Calculated properties

ensemble Monte Carlo (on r²SCAN's valleys corrected by HSE06) gives ThS2 (P-3m1) (bands: hse06, direction: fastest, kelvin: 300, field: 100, length: 50) (remark: with imaginary phonons left out) an electron vd (100 kV/cm) of 0.09 10⁷ cm/s, an average carrier energy for electrons under a 100 kV/cm applied field of 0.063 eV, an electron ⟨v⟩ over the first 50 nm travelled at F = 100 kV/cm of 0.09 10⁷ cm/s and a Monte Carlo electron mobility along the field of 11 cm²/(V s).